Simulation summary

Fr2RbBiH5F (I4mm) by N12 => unit cell volume (20 atoms) 484.5 Å³, volume per atom 24.22 Å³
Rb5AgO2S (P4/mmm) by GGA-PBEsol => unit cell volume (Z = 1) 279.4 Å³
Ti2Ag (I4/mmm) by EAM (force field) => unit cell volume 107.4 Å³, number of formula units Z 2
Mg3PoS2 (Cmc21) by r²SCAN => unit cell volume (Z = 4) 637.7 Å³
RbCrVCl6 (P-31c) by r²SCAN => unit cell volume (18 atoms) 505.4 Å³, volume per atom 28.08 Å³
Tl2SrTa2O7 (I4/mmm) by r2SCAN+rVV10 => unit cell volume (Z = 2) 356.9 Å³
Cu3AsSe4 (I-42m) by PET-OMat-S (machine-learned potential) => unit cell volume 353.4 Å³, number of formula units Z 2
Na3NbO8 (I-42m) by PET-OMAD-S (machine-learned potential) => unit cell volume 295.7 Å³, number of formula units Z 2
Li2CO3 (C2/m) by GGA-PBEsol => unit cell volume 212.9 Å³, number of formula units Z 4
VTc3O8Cl4 (Pm) by r2SCAN+rVV10 => unit cell volume (16 atoms) 319.0 Å³, volume per atom 19.94 Å³
NiAuBi2 (P-3m1) by r²SCAN => unit cell volume 89.84 Å³, number of formula units Z 1, volume per atom 22.46 Å³
Ta2MoCo9 (P-3m1) by r²SCAN => unit cell volume (Z = 1) 138.1 Å³
KSrBiBr2 (P4/nmm) by r2SCAN+rVV10 => unit cell volume 327.4 Å³, number of atoms in the cell 10
Fr2NbSeI3Cl2 (Cm) by GGA-PBEsol => unit cell volume 677.1 Å³, number of atoms in the cell 18
Cs3Ti3Te11 (P21/c) by r2SCAN+rVV10 => unit cell volume 2504 Å³, number of atoms in the cell 68
Ag2BeSnTe4 (I-42m) by r2SCAN+rVV10 => unit cell volume (Z = 2) 477.0 Å³, volume per atom 29.81 Å³
Ag6InSn (P4/mmm) by PET-OMat-S (machine-learned potential) => unit cell volume (8 atoms) 153.8 Å³, volume per atom 19.23 Å³
HfZrO (P3m1) by r²SCAN => unit cell volume (Z = 1) 46.89 Å³
WNi (Pm-3m) by PET-OMat-S (machine-learned potential) => unit cell volume (2 atoms) 26.97 Å³, volume per atom 13.48 Å³
CsCl-type LaSb (Pm-3m) by PET-MAD-S 1.6 (machine-learned potential) => unit cell volume 63.67 Å³, number of formula units Z 1
HfTi5C4 (P3m1) by MACE-MPA-0 (machine-learned potential) => unit cell volume 130.1 Å³, number of atoms in the cell 10, volume per atom 13.01 Å³
Ag2HgSI2 (Cmc21) by GGA-PBE => unit cell volume 788.6 Å³, number of atoms in the cell 24
MnFe2Pt2Co (P4/mmm) by AM05 => unit cell volume 77.02 Å³, number of formula units Z 1, volume per atom 12.84 Å³
NbFeRu2 (P4/mmm) by r²SCAN => unit cell volume (4 atoms) 58.36 Å³
Ba2ZrPdO6 (Fm-3m) by GGA-PBEsol => unit cell volume 538.0 Å³, number of atoms in the cell 40, volume per atom 13.45 Å³
Zn2Ga6Al (R3) by r²SCAN => unit cell volume (hexagonal axes, 27 atoms) 481.1 Å³
RuIr2 (P-3m1) by GGA-PBE => unit cell volume (3 atoms) 42.80 Å³, volume per atom 14.27 Å³
A15 V3Si by r²SCAN => unit cell volume (Z = 2) 102.7 Å³
Sc2HfN3 (I4/mmm) by r²SCAN => unit cell volume 136.8 Å³, number of formula units Z 2
Fe3Pt2Ni (C2/m) by EAM (force field) => unit cell volume 144.5 Å³, number of atoms in the cell 12
CaZrO3 (R3c) by PBEsol0 => unit cell volume (hexagonal axes) 386.6 Å³, number of formula units Z 6, volume per atom 12.89 Å³
trigonal Na3InCl6 (P-31c) by GGA-PBEsol => unit cell volume 510.4 Å³, number of atoms in the cell 20, volume per atom 25.52 Å³